{"formula": "orthorhombic YSn5", "sg": "Pmmn", "xc": "r2SCAN meta-GGA", "volume of the conventional unit cell (Z = 2) [Å³]": 316.6, "volume per atom [Å³]": 26.38}
{"formula": "rhombohedral Y2Ga2AlSb5", "sg": "R3m", "xc": "LC-ωPBE", "volume of the conventional unit cell (hexagonal axes, Z = 3) [Å³]": 972.7}